Simulation summary

| Crystal | Space group | System | Method | Remark | Result |
|---|---|---|---|---|---|
| CsGeVF6 | P1, no. 1 | - | r²SCAN+U | - | n(Cs 5p) per atom summed over filled states 6.0; VBM-referenced center of mass of the occupied Cs 5p partial DOS -7.13 eV; n(Ge 4s) per atom summed over filled states 1.7; VBM-referenced center of mass of the occupied Ge 4s partial DOS -5.27 eV; n(Ge 4p) per atom summed over filled states 0.9; VBM-referenced center of mass of the occupied Ge 4p partial DOS -4.75 eV |
| barium zinc oxysulfide (BaZnOS) | Cmcm, No. 63 | - | HSEsol | - | heat of formation -1.99 eV per atom |
| Co$_{6}$Ti$_{5}$Sc | Immm, No. 71 | - | DFT-r2SCAN | - | density of electronic states g(E) within roughly 0.4 eV on either side of the Fermi level 0.535 states/eV per atom; spin polarization near the Fermi level 60.72 %; max. atomic spin moment m$_{s}$ 1.382 μB |
| IrK$_{3}$O$_{4}$ | I4/mmm, No. 139 | - | DFT-r2SCAN | - | energy separation between the spin-up and spin-down valence band maxima 0.87 eV; absolute difference between majority- and minority-spin CBM energies 0.44 eV |
| PbKRb$_{2}$F$_{8}$ | P2/m, No. 10 | - | DFT-r2SCAN | - | N$_{V}$ (300 K) 1.3e+21 cm⁻³; E(VB) − E(VB−1) in the spin channel of the valence-band maximum 0.00 eV; absolute VBM↑–VBM↓ separation 0.04 eV |
| Ruddlesden-Popper Ti$_{2}$Ca$_{3}$O$_{7}$ | - | - | r²SCANh | without LO-TO splitting | highest Γ-point phonon frequency 824 1/cm |
| Ca$_{2}$RbBr$_{5}$ | Immm, No. 71 | - | DFT-HSE06 | - | computed E$_{g}$^dir 5.08 eV; computed E$_{g}$ (with SOC) 4.99 eV |
| C20H16N4O16Pr2 | P-1 | - | r²SCAN+rVV10 | - | stiffness coefficient c$_{44}$ 21.1 GPa; stiffness coefficient c$_{55}$ 20.5 GPa; stiffness coefficient c$_{66}$ 14.1 GPa; stiffness coefficient c$_{14}$ -4.8 GPa; stiffness coefficient c$_{15}$ 3.5 GPa; stiffness coefficient c$_{16}$ -13.5 GPa |
| FeCaSi$_{2}$O$_{6}$ hedenbergite | - | - | DFT-HSE06 | - | computed E$_{g}$^dir 3.62 eV |
| YZnSn | P63/mmc | neutral Zn vacancy, Zn-rich | DFT-r2SCAN | - | E$_{f}$ (unrelaxed) 1.07 eV |
| Sc2UO6 | P42/mnm | - | DFT-r2SCAN | - | n(O 2p) per atom summed over filled states 4.7; VBM-referenced center of mass of the occupied O 2p partial DOS -2.09 eV |
| Mg2AgGa2Al2 | C2/m | - | DFT-r2SCAN | - | mean Bader charge on magnesium atoms 1.52 e; mean Bader charge on silver atoms -1.71 e; mean Bader charge on gallium atoms -1.33 e; mean Bader charge on aluminum atoms 0.67 e |
| RuBa$_{3}$O$_{6}$ | P2$_{1}$/c, No. 14 | - | r²SCAN+rVV10 | - | heat of formation -2.32 eV per atom |
| Fe2As | P4/nmm | - | DFT-r2SCAN | without LO-TO splitting | highest Γ-point phonon frequency 283 1/cm |
| I4/mmm ZrAl3(101) on P-1 Mg2V2O7(001) | - | - | r²SCAN+rVV10 with HSE06 band edges | this method failed a lab check: a barrier's change between two metals on one substrate | electron barrier height 0.342 eV; hole barrier height 3.88 eV |
| Pd$_{2}$Ta$_{5}$ | I4/mmm, No. 139 | - | DFT-r2SCAN | - | computed band-gap energy 0.00 eV |
| MnDyKSe$_{3}$ | Cmcm, No. 63 | - | r²SCAN+rVV10 | 4f levels left out | computed E$_{g}$^dir 2.10 eV |
| Cr$_{3}$KO$_{8}$ | C2/m, No. 12 | - | DFT-HSE06 | - | heat of formation -1.76 eV per atom |
| In$_{2}$Pd$_{2}$Mg$_{3}$ | R$\bar{3}$m, No. 166 | - | DFT-r2SCAN | - | Pd 4d PDOS at E$_{F}$ (states/eV/Pd atom) 0.12; In 5s PDOS at E$_{F}$ (states/eV/In atom) 0.071; In 5p PDOS at E$_{F}$ (states/eV/In atom) 0.51 |
| Ba4Cu3O6Se | Im-3m | - | DFT-r2SCAN | - | interband ε$_{2}$ at 0.5 eV 5.9; interband ε$_{2}$ at 0.75 eV 4.7; interband ε$_{2}$ at 1 eV 5.2; interband ε$_{2}$ at 1.25 eV 4.8; interband ε$_{2}$ at 1.5 eV 2.5; interband ε$_{2}$ at 2 eV 2.0 |
| ZnNiLa | C2/m, No. 12 | - | DFT-r2SCAN | - | mean Bader charge on lanthanum atoms 1.27 e; mean Bader charge on nickel atoms -0.86 e; mean Bader charge on zinc atoms -0.40 e |
| TiPbGeO$_{5}$ | C2/c, No. 15 | - | DFT-PBEsol | - | volume per atom 12.9 A^3/atom |
| InGaAs2 | I-42d | Ni on Ga's site, in the growth that favours it most | r²SCAN+rVV10 with HSE06 band edges | - | defect formation energy at mid-gap 1.42 eV |
| IrCaSiO$_{6}$ | P$\bar{3}$1c, No. 163 | - | DFT-r2SCAN | - | average spin moment m$_{s}$ per Ir site including the moments it induces 3 μB |